Zn3GeN in Pm-3m
functional: PBEsol
lowest optical phonon at the zone centre (negative if imaginary): -88.24 cm⁻¹